AgInS₂ (silver indium sulfide) (space group P3m1); r2SCAN; cell volume V (4 atoms) 86.72 Å³